{"formula": "hexagonal cadmium selenide", "xc": "LAK", "unit-cell volume (4 atoms) [Å³]": 121.2}
{"formula": "Al2PAs", "sg": "#160", "xc": "DFT-LDA", "unit-cell volume (hexagonal axes) [Å³]": 253.6, "number of formula units Z": 3, "volume per atom [Å³]": 21.14}
{"formula": "Ti2O3", "sg": "C2/c", "xc": "r2SCAN+U", "unit-cell volume (Z = 4) [Å³]": 214.2}
{"formula": "barium zirconate", "sg": "#140", "xc": "MACE-MPA-0+D3(BJ) (machine-learned potential)", "unit-cell volume [Å³]": 303.0, "number of formula units Z": 4, "volume per atom [Å³]": 15.15}
{"formula": "Pb2HfZrO6", "sg": "#225", "xc": "DFT (PBEsol)", "unit-cell volume (40 atoms) [Å³]": 561.5}
{"formula": "TaWMo2", "sg": "#65", "xc": "HISS", "unit-cell volume [Å³]": 128.0, "number of formula units Z": 2}
{"formula": "FeSeS", "sg": "#31", "xc": "MACE-MPA-0 (machine-learned potential)", "unit-cell volume (6 atoms) [Å³]": 88.82}
{"formula": "TaPtAl2", "sg": "Pmc21", "xc": "DFT (PBEsol)", "unit-cell volume [Å³]": 124.8, "number of atoms in the cell": 8}
{"formula": "V4Pd", "sg": "Fmmm", "xc": "MEAM (force field)", "unit-cell volume (Z = 4) [Å³]": 282.4}
{"formula": "ZnGa2SiP4", "sg": "I-42m", "xc": "r2SCAN meta-GGA", "unit-cell volume [Å³]": 313.1, "number of atoms in the cell": 16, "volume per atom [Å³]": 19.57}
{"formula": "MgAgZnSn", "sg": "#216", "xc": "DFT (PBEsol)", "unit-cell volume (Z = 4) [Å³]": 307.4}
{"formula": "CdHg4SSeTe3", "sg": "#8", "xc": "vdW-DF-cx", "unit-cell volume [Å³]": 618.2, "number of formula units Z": 2}
{"formula": "potassium zinc fluoride", "sg": "#194", "xc": "r2SCAN meta-GGA", "unit-cell volume [Å³]": 412.2, "number of atoms in the cell": 30}
{"formula": "La2FeCoO6", "sg": "R-3", "xc": "DFT (PBEsol)", "unit-cell volume (hexagonal axes, Z = 3) [Å³]": 334.9}
{"formula": "Gd5Cr3O12", "sg": "#2", "xc": "r2SCAN+U", "unit-cell volume [Å³]": 243.2, "number of formula units Z": 1, "volume per atom [Å³]": 12.16}
{"formula": "Zn2NOF5", "sg": "#157", "xc": "HSE06+D3", "unit-cell volume (Z = 1) [Å³]": 122.5}
{"formula": "K2PtC2", "sg": "#164", "xc": "DFT (PBEsol)", "unit-cell volume [Å³]": 116.7, "number of atoms in the cell": 5}
{"formula": "SrCuZnF7", "sg": "P21/c", "xc": "r2SCAN meta-GGA", "unit-cell volume (Z = 4) [Å³]": 516.4}
{"formula": "La2CeIr9", "sg": "#160", "xc": "r2SCAN meta-GGA", "unit-cell volume (hexagonal axes, 36 atoms) [Å³]": 659.5}
{"formula": "K2CrTe2", "sg": "C2/m", "xc": "r2SCAN meta-GGA", "unit-cell volume [Å³]": 729.4, "number of formula units Z": 4}
{"formula": "SnHfF6", "sg": "#225", "xc": "DFT (PBEsol)", "unit-cell volume [Å³]": 671.4, "number of formula units Z": 4}
{"formula": "pyrite-type zinc disulfide", "xc": "WC", "unit-cell volume [Å³]": 204.6, "number of atoms in the cell": 12}
{"formula": "Heusler TiRu2Ga", "xc": "DFT (PBEsol)", "unit-cell volume [Å³]": 219.4, "number of formula units Z": 4}
{"formula": "Sn2ScTaO6", "sg": "Fm-3m", "xc": "PET-MAD-S 1.6 (machine-learned potential)", "unit-cell volume (40 atoms) [Å³]": 532.3}